Calculated properties

Crystal & Symmetry & Method & Remark & Result \\
\hline
NaY2PS2 & P-3m1 & r²SCAN & - & total spin moment 0.00 μB/formula unit \\
MgAu$_3$ & I4/mmm, #139 & PBE & - & net magnetic moment 0.00 μB per formula unit \\
Rh$_8$CoNi & P2/m, #10 & HSE06 & doubtful: the cells may be in different spin or electronic states, so their differences needn't come from the stated change; another spin order may be lower & net moment 4.95 μB/formula unit \\
YNiB$_4$ & I4/mmm, #139 & r²SCAN & - & magnetic moment 0.00 μB per formula unit \\
TmNi2B2C & I4/mmm & B3LYP & 4f moments left out & net magnetic moment 0.00 μB per formula unit \\
La$_3$RhO$_7$ & Cmcm, #63 & r²SCAN & the magnetic order is undecided & total magnetic moment per formula unit 2.00 μB \\
Fr$_2$CuF$_5$ & P4/mmm, #123 & N12-SX & another spin order may be lower & magnetic moment 2.0 μB/formula unit \\
BiBAsO$_3$(BO$_3$) & R3, #146 & HSE06 & - & total magnetic moment per formula unit 0.00 Bohr magnetons \\
V$_5$Fe$_4$Co & P4/mmm, #123 & r²SCAN & - & total spin moment 0.65 μB per formula unit \\
Y$_2$O$_2$Se & P$\bar{3}$m1, #164 & r2SCAN+rVV10 & - & total magnetic moment per formula unit 0.00 Bohr magnetons \\
Rb$_2$Pb$_2$S$_3$ & I2$_1$3, #199 & PBE & - & magnetic moment 0.00 μB per formula unit \\
CeMnFeB6 & Pmmm & r²SCAN & - & total magnetic moment per formula unit 0.06 Bohr magnetons \\
(NH$_4$)$_2$Co(H$_2$P$_2$O$_7$)$_2$·2H$_2$O & P$\bar{1}$, #2 & r2SCAN+U+rVV10 & - & magnetic moment per formula unit 3.00 μB \\
Cs5PaO6 & C2/m & r2SCAN+rVV10 & - & total magnetization 2.00 μB per formula unit \\
Li$_7$Zn$_5$Ge$_3$ & Fmm2, #42 & r²SCAN & - & net moment 0.00 μB/formula unit \\
Na$_2$Tl & I4/mmm, #139 & r²SCAN & - & magnetic moment 0.00 μB/formula unit \\
Ag$_2$HgCl$_6$ & I4$_1$/amd, #141 & r2SCAN+rVV10 & - & total spin moment 0.00 μB per formula unit \\
YbPtP & P$\bar{6}$m2, #187 & r²SCAN & - & total spin moment 0.00 μB per formula unit \\
BaSrZr$_2$O$_6$ & Fm$\bar{3}$m, #225 & r2SCAN+rVV10 & - & net magnetic moment 0.00 μB per formula unit \\
Ge$_4$Te$_2$SeS & Cm, #8 & rev-vdW-DF2 & - & total spin moment 0.00 μB/formula unit \\
Cu$_2$MgO$_4$ & P4$_2$/m, #84 & r²SCAN & - & total magnetic moment 0.00 μB/formula unit \\
HfAs$_2$ & Pnma, #62 & rev-vdW-DF2 & - & total spin moment per formula unit 0.00 μB \\
CaNi$_2$Ge$_2$ & I4/mmm, #139 & r²SCAN & - & magnetic moment 0.00 μB per formula unit \\
Rb$_2$Sn$_3$O$_7$ & Pnma, #62 & HSE06 & - & total magnetic moment 0.00 μB per formula unit \\